First-principles data

formula & symmetry & method & result \\
\hline
tetragonal NaCr$_{2}$CmO$_{8}$ & I$\bar{4}$m2 & r2SCAN & volume of the conventional unit cell (24 atoms) 330.7 Å³ \\
Tm2Ni15Ga2 & R-3m & PBE & cell volume V (hexagonal axes, 57 atoms) 722.8 Å³ \\